crystal, symmetry, theory, remark, result
Co₆ZrGe₆, P6/mmm, PET-MAD-S 1.6 (machine-learned potential), -, cell volume V 167.5 Å³; number of atoms in the cell 13; volume per atom 12.89 Å³
ZnCu₂GeSe₄, Fmm2, BEEF-vdW, -, unit cell volume 743.0 Å³; number of atoms in the cell 32; volume per atom 23.22 Å³
Al₂TiLa₃O₉, Cmmm, r2SCAN, -, unit cell volume (30 atoms) 340.0 Å³; volume per atom 11.33 Å³
Ti₈N₇, Fm3̄m, r2SCAN, -, conventional cell volume 603.6 Å³; number of atoms in the cell 60; volume per atom 10.06 Å³
CrCaO₄, I4₁/amd, r2SCAN, -, unit cell volume (24 atoms) 326.9 Å³
C₄H₁₂Br₂CuN₂₀, P4nc, rVV10, -, unit cell volume 841.2 Å³; number of atoms in the cell 78; volume per atom 10.78 Å³
Pb₂SSe, P4/nmm, r2SCAN+rVV10, -, volume of the conventional unit cell 219.9 Å³; number of formula units Z 2
FeMgCuO₃, P3m1, r2SCAN+U, -, unit-cell volume 69.84 Å³; number of formula units Z 1
Na₂MnS₂O₈, C2/c, r2SCAN+U, -, cell volume V (52 atoms) 634.4 Å³
AlCuCl₄, I4̄, vdW-DF-cx, -, volume of the unit cell 275.9 Å³; number of formula units Z 2; volume per atom 22.99 Å³
CoTaTi, Fmmm, MACE-MPA-0 (machine-learned potential), -, unit cell volume 364.5 Å³; number of atoms in the cell 24; volume per atom 15.19 Å³
NiAgCu₄Co₂, Pmm2, MACE-MPA-0 (machine-learned potential), -, volume of the conventional unit cell 99.11 Å³; number of formula units Z 1
PaCr₂IO₈, Cmmm, r2SCAN, -, unit-cell volume (Z = 2) 292.6 Å³
Ca4Zn3Al, R-3m, r2SCAN, -, unit cell volume (hexagonal axes) 595.2 Å³; number of atoms in the cell 24
NaCl-type MgTe, -, PBEsol, -, cell volume 206.1 Å³; number of atoms in the cell 8; volume per atom 25.76 Å³
Hf₂AlRbS₅O, Amm2, LDA, -, conventional cell volume 432.9 Å³; number of formula units Z 2
NaKC₂, P2₁3, r2SCAN, -, unit-cell volume 360.0 Å³; number of atoms in the cell 16
MoSn₃Hg₄Ag₈Te₈Se₈, C2, r2SCAN+rVV10, -, conventional cell volume 1908 Å³; number of formula units Z 2; volume per atom 29.81 Å³
LiPbAlP2, Pmmm, PET-OMAD-S (machine-learned potential), doubtful: it relaxed to a cell whose proportions differ from the given one's by over 8%, volume of the conventional unit cell 118.1 Å³; number of formula units Z 1; volume per atom 23.62 Å³
GaRuCaBaO₆, F4̄3m, HSE06, not the ground state, unit cell volume (40 atoms) 479.1 Å³
VNbMoSi₆, P2, PBE, -, volume of the unit cell 123.5 Å³; number of atoms in the cell 9
CrTiHfN3, Imm2, MACE-MPA-0 (machine-learned potential), -, unit cell volume (Z = 2) 120.2 Å³
Hf2Ti4C3N, C2, PBEsol, -, unit cell volume (Z = 2) 253.7 Å³; volume per atom 12.69 Å³
SnCaBa₂Se₃S, Pm, PBEsol, -, volume of the unit cell 237.4 Å³; number of formula units Z 1